DFT results

Compound	Space group	System	Method	Remark	Result
Zr$_2$ON$_2$	P1	$\mathrm{C_{N}}$ center, on the 1a site, fractional coordinates 0.98, 1.0, 0.74	r2SCAN with HSE06 band edges	-	transition level above valence band (+3/+2) 1.12 eV; transition level below conduction band (+3/+2) 1.53 eV
BaMgBiF	P4/nmm	Bi vacancy	r2SCAN+rVV10 with HSE06 band edges	-	transition level above valence band (+2/+1) 0.07 eV; transition level below conduction band (+2/+1) 1.43 eV; transition level above valence band (+1/0) 1.14 eV; transition level below conduction band (+1/0) 0.36 eV
Y$_3$O$_4$Br	Cmcm	$\mathrm{Br_{O}}$ center, 4c site (0, 0.57, 0.25)	HSE06	further charges may be stable	transition level above valence band (+1/0) 4.98 eV; transition level below conduction band (+1/0) 0.79 eV; transition level above valence band (0/-1) 5.33 eV; transition level below conduction band (0/-1) 0.44 eV
ZnO	-	$\mathrm{Vac_{Zn}}$-$\mathrm{Na_{Zn}}$	r²SCAN	the host may rearrange around Na_Zn–v_Zn(0)	transition level above valence band (0/-2) 0.35 eV
Zn3Mo2O9	P21/m	Cl on O's site, site 2e at 0.58 0.25 0.16	HSE06	further charges may be stable	transition level above valence band (+1/0) 3.01 eV; transition level below conduction band (+1/0) 1.49 eV
La$_2$AgP$_2$O	C2/m	$\mathrm{F_{O}}$ center	r2SCAN with HSE06 band edges	further charges may be stable	transition level above valence band (+1/0) 0.57 eV; transition level below conduction band (+1/0) 0.01 eV
4H-SiC	P63mc	As on Si's site next to interstitial F	HSE06	-	transition level above valence band (+2/0) 0.50 eV; transition level below conduction band (+2/0) 2.64 eV
KSi$_2$P$_3$	C2/c	$\mathrm{Cr_{Si}}$ center, 8f site at (0.22, 0.44, 0.63)	HSE06	-	transition level above valence band (+1/0) 0.44 eV; transition level below conduction band (+1/0) 1.24 eV; transition level above valence band (0/-1) 1.28 eV; transition level below conduction band (0/-1) 0.41 eV
CuPt-ordered GaAlAs2	R3m	Al vacancy	r2SCAN with HSE06 band edges	further charges may be stable	transition level above valence band (+1/-1) 0.52 eV; transition level below conduction band (+1/-1) 1.19 eV; transition level above valence band (-1/-2) 0.86 eV; transition level below conduction band (-1/-2) 0.85 eV; transition level above valence band (-2/-3) 0.95 eV; transition level below conduction band (-2/-3) 0.77 eV
YCuS2	Pnma	interstitial Cu	HSE06	-	transition level above valence band (+1/0) 2.61 eV; transition level below conduction band (+1/0) 0.06 eV
wolframite-type ScTaO4	P2/c	Ti on Ta's site	HSE06	-	transition level above valence band (+3/+1) 0.80 eV; transition level below conduction band (+3/+1) 5.02 eV; transition level above valence band (+1/-1) 1.19 eV; transition level below conduction band (+1/-1) 4.63 eV; transition level above valence band (-1/-2) 4.89 eV; transition level below conduction band (-1/-2) 0.94 eV
Sr$_3$Ga$_3$SbSi$_2$O$_{14}$	P321	$\mathrm{Al_{Si}}$ center	r2SCAN with HSE06 band edges	-	transition level above valence band (+1/0) 0.59 eV; transition level below conduction band (+1/0) 4.92 eV; transition level above valence band (0/-1) 1.47 eV; transition level below conduction band (0/-1) 4.04 eV
HgZn$_3$Se$_4$	Pmn2$_1$	$\mathrm{H_{i}}$ center	HSE06	further charges may be stable	transition level above valence band (+1/-1) 1.64 eV; transition level below conduction band (+1/-1) 0.06 eV
Ga$_5$As$_3$S$_3$	Pmm2	$\mathrm{C_{As}}$ center, 1c site (0.5, 0, 0.26)	HSE06	-	transition level above valence band (0/-1) 0.03 eV; transition level below conduction band (0/-1) 1.68 eV
CuInHfS$_4$	Imma	$\mathrm{Mg_{In}}$ center	r2SCAN with HSE06 band edges	-	transition level above valence band (0/-1) 0.02 eV; transition level below conduction band (0/-1) 1.28 eV
Lu2ZrO5	Cmcm	interstitial Lu	r2SCAN with HSE06 band edges	-	transition level above valence band (+3/+1) 4.49 eV; transition level below conduction band (+3/+1) 1.31 eV; transition level above valence band (+1/0) 5.20 eV; transition level below conduction band (+1/0) 0.60 eV
MgSiAsP	Cc	$\mathrm{Fe_{Mg}}$ center	HSE06	-	transition level above valence band (+1/0) 0.05 eV; transition level below conduction band (+1/0) 1.81 eV
wurtzite AlN	P63mc	interstitial Ag	r2SCAN with HSE06 band edges	-	transition level above valence band (+3/+2) 0.11 eV; transition level below conduction band (+3/+2) 5.49 eV; transition level above valence band (+2/+1) 1.22 eV; transition level below conduction band (+2/+1) 4.38 eV; transition level above valence band (+1/0) 4.37 eV; transition level below conduction band (+1/0) 1.23 eV
PdSO$_4$	C2/c	$\mathrm{Cl_{O}}$ center, 8f site at (0.01, 0.22, 0.09)	r2SCAN with HSE06 band edges	-	transition level above valence band (+1/0) 1.59 eV; transition level below conduction band (+1/0) 1.56 eV; transition level above valence band (0/-1) 2.09 eV; transition level below conduction band (0/-1) 1.06 eV
LaHPo	P-6m2	$\mathrm{Po_{i}}$ center	r2SCAN with HSE06 band edges	further charges may be stable	transition level above valence band (0/-1) 1.69 eV; transition level below conduction band (0/-1) 0.55 eV
Nb$_2$MoO$_8$	P1	$\mathrm{Vac_{O}}$ center, on the 1a site, fractional coordinates 1.0, 0.55, 0.0	DD-RSH-CAM	further charges may be stable	transition level above valence band (+2/+1) 3.64 eV; transition level below conduction band (+2/+1) 0.72 eV
CdBeS$_2$	I-42d	$\mathrm{Vac_{Cd}}$ center	HSE06	-	transition level above valence band (+2/0) 0.73 eV; transition level below conduction band (+2/0) 2.80 eV; transition level above valence band (0/-2) 1.26 eV; transition level below conduction band (0/-2) 2.26 eV
Cu2HfTe2Se	C2/m	N on Te's site, site 4i at 0.42 0 0.63	HSE06	-	transition level above valence band (0/-1) 0.02 eV; transition level below conduction band (0/-1) 0.86 eV
Ga$_7$AlP$_8$	F-43m	$\mathrm{Mg_{Ga}}$ center, 24g (0.0, 0.25, 0.25)	HSE06	-	transition level above valence band (0/-1) 0.07 eV; transition level below conduction band (0/-1) 2.20 eV
Zn$_4$TeSe$_3$	P-43m	$\mathrm{Al_{Zn}}$ center	r2SCAN+rVV10 with HSE06 band edges	-	transition level above valence band (+1/0) 2.11 eV; transition level below conduction band (+1/0) 0.02 eV
scheelite-type CaSeO$_4$	-	$\mathrm{N_{O}}$ center	r2SCAN with HSE06 band edges	further charges may be stable	transition level above valence band (+3/+2) 1.28 eV; transition level below conduction band (+3/+2) 4.49 eV; transition level above valence band (+2/+1) 1.86 eV; transition level below conduction band (+2/+1) 3.92 eV; transition level above valence band (+1/0) 2.33 eV; transition level below conduction band (+1/0) 3.45 eV
InAsSe$_3$	C2/m	$\mathrm{As_{i}}$ center	HSE06	further charges may be stable	transition level above valence band (+1/0) 0.83 eV; transition level below conduction band (+1/0) 0.05 eV
NH4CsF2	Pnma	Ho on Cs's site	r2SCAN with HSE06 band edges	further charges may be stable; 4f levels left out	transition level above valence band (+2/+1) 5.59 eV; transition level below conduction band (+2/+1) 2.13 eV
Ag2SnGeS4	Pmn21	Sb on Ge's site	r2SCAN with HSE06 band edges	-	transition level above valence band (+1/-1) 1.19 eV; transition level below conduction band (+1/-1) 1.01 eV
Li$_3$TlTiS$_4$	P-43m	$\mathrm{Nb_{Ti}}$ center	HSE06	-	transition level above valence band (+1/0) 2.64 eV; transition level below conduction band (+1/0) 0.96 eV; transition level above valence band (0/-1) 3.49 eV; transition level below conduction band (0/-1) 0.11 eV
hexagonal Li$_3$P	-	$\mathrm{Mg_{Li}}$ center, 4f position, fractional coordinates 1/3, 2/3, 0.58	r2SCAN with HSE06 band edges	-	transition level above valence band (+1/0) 1.27 eV; transition level below conduction band (+1/0) 0.04 eV
Ag$_4$P$_2$S$_7$	C2/c	$\mathrm{S_{i}}$ center	HSE06	-	transition level above valence band (+1/0) 0.29 eV; transition level below conduction band (+1/0) 2.61 eV; transition level above valence band (0/-2) 2.07 eV; transition level below conduction band (0/-2) 0.83 eV